DFT results

Within PBE+U, CsCrF₄ (P6̄2m, No. 189) is found to have a volume of the conventional unit cell (Z = 3) of 332.1 Å³.

Within MACE-MPA-0 (machine-learned potential), PdNiGeSi (Pmc2₁, No. 26) is found to have a conventional cell volume (Z = 2) of 113.4 Å³ and a volume per atom of 14.17 Å³.